Formula & Space group & Theory & High-frequency edge of the phonon DOS [1/cm] & Maximum ω$_{LO}$(Γ) [1/cm] & Centroid of the phonon DOS [1/cm] & Debye temperature θ$_{D}$ from the average phonon frequency [K] & max. phononic bandgap width [1/cm] & Zero-point energy correction [meV/atom] \\
\hline
Tl$_{2}$CN$_{2}$ & No. 2 & r²SCAN+rVV10 & 2054 & 2054 & 390 & 749 & 648 & 72.6 \\